Ti₃GaN in Cmcm by r2SCAN meta-GGA => volume of the conventional unit cell 270.8 Å³, number of formula units Z 4
Ag₃Sn in Pm-3m by optB88-vdW => unit cell volume 78.45 Å³, number of formula units Z 1
D0a TiCu₃ by r2SCAN meta-GGA => volume of the unit cell 100.8 Å³, number of formula units Z 2, volume per atom 12.60 Å³
Ti₁₀Mo₆N₁₅ in P4/mmm by r2SCAN meta-GGA => unit cell volume (Z = 1) 306.6 Å³